First-principles data

According to r2SCAN, SrZrP₂O₈ [C2/m, #12] has an electron effective mass along b of 1.0 m_e, a me* at 13° from c of 5.7 m_e and an electron effective mass at 13° from the normal to the bc plane of 8.9 m_e.
At the r²SCAN+rVV10 level, NpBi₂Na₃Se₆ [C2/m, #12] shows an electron effective mass along b of 0.45 m_e, an electron effective mass along a of 0.46 m_e and an effective mass of electrons along the ab-plane normal of 16 m_e.
According to r²SCAN+rVV10, NdBrCl2 [P21/m] has an electron effective mass along b of 1.1 m_e, an electron effective mass along a direction 3° from [101̄] of 1.1 m_e and an electron effective mass along [101] of 1.4 m_e.
According to r2SCAN, GaPbSbO₆ [P3̄1c, #163] has an electron effective mass in the ab plane of 0.16 m_e and an effective electron mass in the c direction of 0.12 m_e.